Calculated properties

crystal; space group; theory; remark; result
orthorhombic CdHg₂SeTe₃Zn; No. 25; r²SCAN; -; "maximum phonon frequency at Γ (simulation cell) 174.8 cm-1; mixing enthalpy with respect to Pmm2 Cd₂Hg₂SeTe₃ and Pmm2 Zn₂Hg₂SeTe₃ 8.409 meV per atom"
MnGa2SO3; P1; r²SCAN; not the ground state; "maximum phonon frequency at Γ (simulation cell) 689.8 cm-1; mixing enthalpy with respect to I4̄ MnGa₂S₄ and I4̄ MnGa₂O₄ 7.545 meV per atom"